Task: estimate the SevenNet-0 (machine-learned potential) result for Cd₂Ge₂N₃I₃ (R3, no. 146).
Answer: cell volume (hexagonal axes) 784.0 Å³, number of formula units Z 3 and volume per atom 26.13 Å³